Simulation summary

PBE+D3 gives tetragonal LaOBr (P4/nmm, No. 129) a unit-cell volume of 126.4 Å³ and a number of atoms in the cell of 6.